Simulation summary

Ba2YCu3O7 [Pmmm]; vdW-DF-cx; net magnetisation 0.00 μB per formula unit
tetragonal AuLiCl2 [No. 135]; r2SCANh; net moment per formula unit 0.00 μB
Ru2CoCu5 [P3m1]; PBEsol+SOC (remark: another spin order may be lower); magnetic moment per formula unit 1.32 μB
tetragonal Sn5PbPd3 [No. 129]; r²SCAN; total spin moment 0.00 μB/formula unit